formula & symmetry & method & result \\
\hline
LaScIn & P4/nmm & r²SCAN & conventional cell volume 173.4 Å³; number of formula units Z 2 \\
zinc-blende ZnO & - & TM & unit cell volume (8 atoms) 95.96 Å³ \\
triclinic OsBr$_5$ & P-1, no. 2 & r2SCAN+rVV10 & unit-cell volume (Z = 2) 340.6 Å³ \\
orthorhombic TaV$_2$Ni$_6$Cd$_3$ & Cmmm, no. 65 & BEEF-vdW & conventional cell volume 343.9 Å³; number of formula units Z 2; volume per atom 14.33 Å³ \\
hexagonal ZrTiN$_2$ & P-6m2, no. 187 & PET-MAD-S 1.6 (machine-learned potential) & volume of the conventional unit cell 43.15 Å³; number of formula units Z 1; volume per atom 10.79 Å³ \\
CdSn3O4 & Amm2 & LDA & volume of the conventional unit cell (Z = 2) 262.4 Å³ \\
rhombohedral MgZnTe$_2$ & R3m, no. 160 & MS0 & conventional cell volume (hexagonal axes) 373.5 Å³; number of formula units Z 3 \\
tetragonal NaAgCdSnO$_4$ & I-4, no. 82 & GGA-PBEsol & volume of the unit cell 254.8 Å³; number of formula units Z 2 \\